{"formula": "thallium strontium manganese bromide TlSrMn2Br8", "sg": "No. 147", "xc": "r²SCAN+U+rVV10", "magnetisation [T]": 0.26, "spin polarisation at Fermi level [%]": 100}
{"formula": "Rb4I3BrF4", "sg": "No. 38", "xc": "r²SCAN", "formation energy [eV per atom]": -2.0}
{"formula": "KZnAs", "sg": "P63/mmc", "case": "(0001) surface, ending in half a plane of K over ZnAs", "xc": "r²SCAN+rVV10", "remark": "The ionisation energy lies outside the usual range, so it may be wrong", "outer atoms move out from slab middle (K) [Å]": -0.31}
{"formula": "Cs2Zn3Sn2", "sg": "R-3m", "xc": "r²SCAN", "density [g/cm³]": 3.63, "energy above competing phases [meV/atom]": 156, "cohesive energy [eV/atom]": 1.83}
{"formula": "Zr2Pd2InSb", "sg": "I-42d", "xc": "r²SCAN", "mean phonon frequency (Zr) [cm-1]": 165, "mean phonon frequency (Pd) [cm-1]": 148, "mean phonon frequency (In) [cm-1]": 135, "mean phonon frequency (Sb) [cm-1]": 138}
{"formula": "Sr2GeO4", "sg": "No. 14", "case": "v(O), at (0.33, 0.75, 0.31), Wyckoff 4e, for the growth condition that minimizes the defect's E_f", "xc": "r²SCAN with HSE06 band edges", "formation energy with Fermi level at valence band top (charge 0) [eV]": 0.15}
{"formula": "Ti-Ni-In compound TiNiIn5", "sg": "No. 123", "xc": "r²SCAN", "plasma frequency [eV]": 2.78, "rms Fermi velocity [×10⁵ m/s]": 4.38, "resistivity times mean free path [×10⁻¹⁶ Ω m²]": 29.8, "lowest plasma frequency [eV]": 2.17, "highest plasma frequency [eV]": 3.03, "resistivity times mean free path along best axis [×10⁻¹⁶ Ω m²]": 25.4}
{"formula": "ordered Zr0.25Hf0.75Se2", "sg": "No. 166", "xc": "r²SCAN+rVV10", "mean electron effective mass [electron masses]": 0.40}
{"formula": "Ba2P6O17", "sg": "P21/c", "xc": "r²SCAN", "field gradient Vzz (Ba) [×10²¹ V/m²]": -10.6, "field gradient's asymmetry (Ba)": 0.50, "quadrupole coupling size (Ba) [MHz]": 60.7, "highest NQR line (Ba) [MHz]": 31.6}
{"formula": "Al5BiAs2Se3", "sg": "No. 25", "xc": "GGA-PBEsol", "volume [Å³ per atom]": 25}
{"formula": "Sr-Rh-Pd-Sn compound Sr2Rh3PdSn4", "sg": "No. 115", "xc": "r²SCAN", "electrons per atom (filled shells, Sn 5p)": 2.8, "band centre from the Fermi level (filled shells, Sn 5p) [eV]": -2.96}
{"formula": "ordered Mg0.2Cd0.8Se", "sg": "No. 82", "xc": "GGA-PBEsol", "remark": "doubtful", "static dielectric constant": 10}